r2SCAN gives the yttrium copper gallium germanide Y3CuGa3Ge2 (P-62m, hexagonal) a mean interband ε2 from 800 to 2500 nm of 32.
LDA (VWN) gives the Ti-Nb-Pd compound Ti3Nb2Pd (P4/mmm, tetragonal) a density of states within about 0.2 eV of the Fermi level of 1.280 states/eV per atom.